Computed values

[DFT-r2SCAN] ScBSb2 in P3m1: volume of the unit cell = 92.54 Å³, number of atoms in the cell = 4